GaZnCsAs2 (I-4m2, No. 119) was studied in r2SCAN+rVV10, where its formation energy equals -0.52 eV/atom.